First-principles data

ZrIrSb [F-43m] was studied in r2SCAN+rVV10, where its volume of the conventional unit cell equals 251.4 Å³ and its number of formula units Z equals 4.